{"formula": "R-3m CuInO2(11-20)/P42/mnm SnO2(110) stack, coincidence cell 2", "xc": "r2SCAN+rVV10", "work of separation [J m-2]": 1.55, "minimum atom–atom distance between film and substrate [angstrom]": 2.08, "dipole-induced potential shift at the interface [eV]": -1.18}
{"formula": "triclinic Mn4MgCuO8", "sg": "P1, triclinic", "xc": "r2SCAN+U", "shear modulus [GPa]": 53.2, "Young's modulus of elasticity [GPa]": 143, "Poisson's ratio σ": 0.35, "ρ_calc [g/cc]": 4.78, "bulk modulus of elasticity [GPa]": 156, "universal elastic anisotropy index": 1.5}